When GaAl2As3 (space group P3m1) (temperature: 300) is calculated with Boltzmann equation in the hybrid HSE06, the mean lattice thermal conductivity at 300 K by the Boltzmann equation in HSE06 is 46.04 W/(m K), the lattice thermal conductivity in its worst direction at 300 K by the Boltzmann equation in HSE06 is 37.71 W/(m K), the ratio of the best direction's lattice thermal conductivity to the worst's at 300 K by the Boltzmann equation in HSE06 is 1.33, the mean width of the phonons, as a share of their frequency, at 300 K by the Boltzmann equation in HSE06 is 0.30 % and the share of the lattice thermal conductivity that is tunnelling between modes at 300 K by the Boltzmann equation in HSE06 is 0.30 %.